Simulation summary

DFT (r2SCAN) gives Ca₄P₆N₁₂S in I4̄3m, #217 (calculated at 600 K) a frequency at 50% cumulative lattice thermal conductivity for 100 nm grains of 175 cm⁻¹ and a frequency at 90% cumulative lattice thermal conductivity for 100 nm grains of 614 cm⁻¹.
DFT (r2SCAN) predicts that BaGa(BO₃)F₂ in P6₃/m, #176 (calculated at 300 K) has a frequency at 50% cumulative lattice thermal conductivity for 100 nm grains of 64 cm⁻¹ and a frequency at 90% cumulative lattice thermal conductivity for 100 nm grains of 249 cm⁻¹.
r2SCAN+rVV10 predicts that SrCa₅Te₆ in C2/m, #12 (calculated at 600 K) has a frequency at 50% cumulative lattice thermal conductivity for 100 nm grains of 57 cm⁻¹ and a frequency at 90% cumulative lattice thermal conductivity for 100 nm grains of 93 cm⁻¹.
DFT (r2SCAN) predicts that Mg₂MnSc₂S₆ in C2/m, #12 (calculated at 300 K) has a frequency at 50% cumulative lattice thermal conductivity for 100 nm grains of 78 cm⁻¹ and a frequency at 90% cumulative lattice thermal conductivity for 100 nm grains of 286 cm⁻¹.
DFT (r2SCAN) gives Cs₂LiVO₄ in Cmc2₁, #36 (calculated at 300 K) a frequency at 50% cumulative lattice thermal conductivity for 100 nm grains of 36 cm⁻¹ and a frequency at 90% cumulative lattice thermal conductivity for 100 nm grains of 152 cm⁻¹.
r2SCAN+U gives SrMn(SeO₄)₂ in R3̄, #148 (calculated at 300 K) a frequency at 50% cumulative lattice thermal conductivity for 100 nm grains of 58 cm⁻¹ and a frequency at 90% cumulative lattice thermal conductivity for 100 nm grains of 234 cm⁻¹.
r2SCAN+rVV10 gives CuCd2GaSe4 in I-42m (at 300 K) a frequency at 50% cumulative lattice thermal conductivity for 100 nm grains of 36 cm⁻¹ and a frequency at 90% cumulative lattice thermal conductivity for 100 nm grains of 97 cm⁻¹.
DFT (r2SCAN) predicts that Y2MgZrO6 in P21/c (at 300 K) has a frequency at 50% cumulative lattice thermal conductivity for 100 nm grains of 80 cm⁻¹ and a frequency at 90% cumulative lattice thermal conductivity for 100 nm grains of 294 cm⁻¹.